Calculated properties

Calculations on SrSi in Cmcm with RPBE yield a unit cell volume of 228.7 Å³ and a number of formula units Z of 4. Calculations on triclinic Cu2 O3 Si1 in P1 with r2SCAN yield a conventional cell volume (Z = 12) of 903.6 Å³. With r2SCAN, we obtain for rhombohedral Rh1 S8 Sn4 in R-3m a conventional cell volume (hexagonal axes, Z = 3) of 867.0 Å³ and a volume per atom of 22.23 Å³. With MACE-MPA-0 (machine-learned potential), we obtain for monoclinic Cd1 Hg5 Se2 Te4 in Cm a cell volume (Z = 2) of 838.1 Å³. With r2SCAN, we obtain for SrCO3 in P63mc a unit cell volume (Z = 2) of 130.0 Å³. With r2SCAN+rVV10, we obtain for Pt4Hf3S14 in P-3 a cell volume V of 919.0 Å³ and a number of atoms in the cell of 42. With PBEsol+D3, we obtain for tetragonal Ag2 K1 P1 S4 in I-42m a unit cell volume of 338.4 Å³ and a number of formula units Z of 2. Calculations on orthorhombic As2 Pd2 Sr1 in Fmmm with r2SCAN yield a cell volume V (Z = 4) of 398.4 Å³ and a volume per atom of 19.92 Å³. With SevenNet-l3i5 (machine-learned potential), we obtain for monoclinic Cd3 Cu3 S3 Se2 Te1 in Cm a volume of the unit cell (24 atoms) of 575.4 Å³. Calculations on tetragonal Ge2 Pd1 Zr1 in P4/nmm with PBEsol yield a volume of the conventional unit cell (Z = 2) of 135.1 Å³. Calculations on L12 PtNi3 in Pm-3m with MEAM (force field) yield a volume of the conventional unit cell of 47.83 Å³, a number of atoms in the cell of 4 and a volume per atom of 11.96 Å³. With r2SCAN+rVV10, we obtain for ZnBeTe2 in P-4m2 a volume of the unit cell (Z = 1) of 100.7 Å³. Calculations on MgCd2Pd3Zn2 in Immm with r2SCAN yield a conventional cell volume (16 atoms) of 255.8 Å³. With vdW-DF-C09, we obtain for rhombohedral Hg2 S1 Te4 Zn3 in R3m a volume of the conventional unit cell (hexagonal axes) of 882.9 Å³ and a number of atoms in the cell of 30. Calculations on Cd3SSe2 in P3m1 with SOGGA yield a unit-cell volume (12 atoms) of 321.3 Å³ and a volume per atom of 26.78 Å³. With r2SCAN, we obtain for tetragonal Cu1 Mg1 Zr2 in P4/mmm a cell volume (Z = 1) of 80.16 Å³. With PBEsol, we obtain for monoclinic Cu2 Sn1 Te3 in Cm a conventional cell volume (Z = 2) of 338.1 Å³ and a volume per atom of 28.18 Å³. Calculations on Li2Mn3TaO8 in C2/m with PET-OMat-S (machine-learned potential) yield a cell volume V of 319.8 Å³ and a number of atoms in the cell of 28. With r2SCAN, we obtain for Ba5P4 in Cmce a cell volume V (36 atoms) of 1184 Å³. Calculations on triclinic Mg7 O48 Pt1 V16 in P-1 with r2SCAN yield a volume of the unit cell (Z = 1) of 819.4 Å³ and a volume per atom of 11.38 Å³. Calculations on orthorhombic Al1 As1 In2 Sb2 in F222 with PBEsol yield a unit-cell volume (Z = 4) of 575.8 Å³. With PET-OMAD-S (machine-learned potential), we obtain for orthorhombic Al1 As3 In2 in Imm2 a unit cell volume of 315.6 Å³ and a number of atoms in the cell of 12. Calculations on MgCd4Te5 in I-4m2 with MS2 yield a cell volume V of 686.6 Å³ and a number of formula units Z of 2. Calculations on rhombohedral Cs1 Mo6 Se7 in R-3 with r2SCAN yield a unit-cell volume (hexagonal axes) of 2063 Å³ and a number of atoms in the cell of 84. Calculations on triclinic As2 Ga4 O11 in P1 with r2SCAN+D4 yield a cell volume of 230.4 Å³, a number of formula units Z of 1 and a volume per atom of 13.55 Å³. With MACE-MPA-0 (machine-learned potential), we obtain for LaFeSi3 in I4mm a unit-cell volume of 170.6 Å³ and a number of atoms in the cell of 10. Calculations on tetragonal Co1 Pd1 Zr4 in P4/mmm with SevenNet-l3i5 (machine-learned potential) yield a unit cell volume (6 atoms) of 115.1 Å³. Calculations on tetragonal O2 Pt1 in I4/m with r2SCAN+rVV10 yield a volume of the unit cell (24 atoms) of 318.2 Å³ and a volume per atom of 13.26 Å³. Calculations on cubic Ni1 Pd1 Rh4 S8 in F-43m with PBE yield a volume of the unit cell (Z = 4) of 954.5 Å³ and a volume per atom of 17.04 Å³. With PET-OMat-S (machine-learned potential), we obtain for Be2Hg5Te7 in R3m a unit-cell volume (hexagonal axes, 42 atoms) of 1376 Å³. Calculations on Fe7CrMo12O48 in P1 with r2SCAN+U yield a conventional cell volume (Z = 1) of 1105 Å³. With LDA, we obtain for tetragonal Br2 F4 Ge1 Rb2 in I4/mmm a cell volume V of 404.5 Å³ and a number of atoms in the cell of 18.